First-principles data

hexagonal FeGeSc in P-62m by r²SCAN -> shear modulus 73.5 GPa, Young's modulus 181 GPa, Poisson ratio 0.23, density 5.87 g/cm³, hydrostatic bulk modulus 111 GPa, universal anisotropy index 0.01
monoclinic KLiMgO2 in C2/m by r²SCAN -> electron mass (at 14° from the normal to the ab plane) 0.46 m_e, electron mass (at 14° from a) 0.47 m_e, electron mass (along b) 0.48 m_e
La5AuSn3 in P63/mcm by r²SCAN -> states at Fermi level with spin-orbit coupling 0.72 per eV per atom
melt-quenched amorphous Ta0.48Ti0.26W0.26O2.5 by r2SCAN+rVV10 (remark: a learned potential made the glass) -> harmonic heat capacity (100 K) 0.147 J/(g K), harmonic heat capacity (150 K) 0.216 J/(g K), harmonic heat capacity (200 K) 0.269 J/(g K), harmonic heat capacity (250 K) 0.309 J/(g K), harmonic heat capacity (300 K) 0.340 J/(g K), harmonic heat capacity (400 K) 0.382 J/(g K)
Ba2Bi2O5 in P21/c by r²SCAN -> energy above hull 0.0 meV/atom, cohesive energy 4.63 eV/atom, density 7.56 g/cm³, formation energy with spin-orbit coupling -2.009 eV/atom
Ti5Au2C3 in R-3m by r²SCAN (remark: metallic, and in good metals electrons carry most of the heat) -> bulk over shear modulus 2.32, longitudinal sound speed 5.82 km/s, transverse sound speed 3.04 km/s, mean sound speed 3.41 km/s, Debye temperature 430 K, minimum lattice thermal conductivity 1.2 W/(m K)
monoclinic Br9Nb3Tl2 in C2/m by r2SCAN+rVV10 -> elastic constant (C44) 4.3 GPa, elastic constant (C55) 6.9 GPa, elastic constant (C66) 14.1 GPa, elastic constant (C15) 1.8 GPa, elastic constant (C25) -1.7 GPa, elastic constant (C35) 1.4 GPa
AlCr4S8 in F-43m by r2SCAN + spin-orbit coupling -> spin magnetisation 0.53 T
TaCrSi in P-62m by r²SCAN -> plasma frequency 1.96 eV, rms Fermi velocity 2.14 ×10⁵ m/s, resistivity times mean free path 29.1 ×10⁻¹⁶ Ω m², lowest plasma frequency 1.60 eV, highest plasma frequency 2.54 eV, resistivity times mean free path along best axis 17.4 ×10⁻¹⁶ Ω m²
Fr2NbOF5 in I4mm, -1.5% uniaxial strain along [100] by r²SCAN -> static dielectric constant 6
tetragonal Ag9Au2Sn in P4/mmm by r²SCAN -> resistivity times mean free path along worst axis 13.2 ×10⁻¹⁶ Ω m²
Na4ScPu3S8 in R-3m by r²SCAN -> other spins edge below the valence band top 1.81 eV, other spins edge above the conduction band bottom 0.55 eV
triclinic Br8I2KU in P-1 by r2SCAN+rVV10 -> electron mass (at 20° from the normal to the ac plane) 1.4 m_e, electron mass (at 17° from a) 27 m_e
hexagonal IrTe2Y3Zr3 in P-62m by r²SCAN -> shear modulus 47.6 GPa, Young's modulus 120 GPa, Poisson ratio 0.26, density 7.45 g/cm³, hydrostatic bulk modulus 83.1 GPa, universal anisotropy index 0.46
orthorhombic Y3Ge4 (001)/cubic Li2S (111) by r2SCAN+rVV10 (remark: this method failed a lab check: work of separation) -> work of separation 0.741 J/m²
hexagonal PSr in P-62m by GW (G₀W₀@r2SCAN) -> calculated least direct gap 2.15 eV, quasiparticle weight at valence top 0.76, quasiparticle weight at conduction bottom 0.78, calculated band gap with spin-orbit coupling 1.53 eV, calculated least direct gap with spin-orbit coupling 2.13 eV
tetragonal Ca2Ga3Pt4Sn in P-4m2 by r²SCAN -> formation energy -0.9 eV/atom
monoclinic CdS2Zn in Cm, evaluated at temperature T = 300 K by r²SCAN -> lattice thermal conductivity within one 100 nm grain (a) 3.5 W/(m K), lattice thermal conductivity within one 100 nm grain (b) 5.2 W/(m K), lattice thermal conductivity within one 100 nm grain (c) 4.0 W/(m K)
trigonal S3SeZn4 in P3m1 by PBEsol -> formation energy -0.8 eV/atom
monoclinic Mg2O8Se3 in C2/c by r²SCAN -> energy above hull 21 meV/atom, cohesive energy 4.13 eV/atom, density 3.66 g/cm³
cubic NbO6Rb2Ta in Fm-3m by r²SCAN -> electron density of states mass 1.9 m_e, effective density of conduction states at 300 K 6.7e+19 per cm³, distance to the next conduction band 0.00 eV, hole mass 2.1 m_e, hole density of states mass 7.7 m_e, effective density of valence states at 300 K 5.3e+20 per cm³
monoclinic As2Ba6PSb in P2_1/c by r2SCAN+rVV10 shifted to the HSE06 gap -> calculated onset above band gap 0.29 eV, onset of direct absorption at 10 per μm 2.02 eV, direct absorption at 589 nm 12 per μm, efficiency of an ideal solar cell 0.5 μm thick by direct absorption 24.1 %
orthorhombic CaCuS2ScSe in Cmcm, valence-band holes by HSE06 + spin-orbit coupling -> highest power factor over relaxation time (with a coefficient of at least 100 microvolt per K, 300 K) 8.7 ×10¹⁰ W/(m K² s)
Au4SnSb3 in Pm-3m by r²SCAN -> states at the Fermi level per eV per atom of its element (Au 5d) 0.11, states at the Fermi level per eV per atom of its element (Sn 5s) 0.052, states at the Fermi level per eV per atom of its element (Sn 5p) 0.57, states at the Fermi level per eV per atom of its element (Sb 5s) 0.045, states at the Fermi level per eV per atom of its element (Sb 5p) 0.57
orthorhombic Hf2NiPt5 in Pbam by r²SCAN -> reflectance (450 nm) 58 %, reflectance (550 nm) 55 %, reflectance (633 nm) 59 %, reflectance (650 nm) 59 %
tetragonal BLaNNi in P4/nmm, dilute O replacing N (O_N) by r²SCAN (remark: with a chemical potential of -2.54 eV for the replaced atom) -> heat of solution from its element -4.77 eV
orthorhombic CoNbO7Sr3 in Aea2 by r2SCAN+U -> volume 13 Å³/atom
tetragonal Cd3HgTe4 in I-42m by r2SCAN+rVV10 -> bulk modulus 43 GPa
Y3Sc7 in C2/m by r²SCAN -> bulk modulus 48 GPa
Ag2CdGeS4 in Pna21 by r2SCAN + spin-orbit coupling -> undoped Seebeck coefficient (a, 900 K) -626 μV/K, undoped Seebeck coefficient (b, 900 K) -626 μV/K, undoped Seebeck coefficient (c, 900 K) -636 μV/K
Al4NSb3 in I-42m, +3% uniaxial strain along [110] by HSE03+SOC -> calculated band gap 0.3 eV
trigonal O6RhSrTe(10-11) surface in P312, terminated by 2 O over Rh, from the bulk band edges by r²SCAN -> surface ionization energy 5.5 eV